First-principles data

According to DFT (PBEsol), Sr2CaSn2N2 (space group P21/m) has a logarithmically averaged phonon energy ħω_log of 11.5 meV and a product λ⟨ω²⟩ of EPC constant and mean square phonon frequency of 115 meV².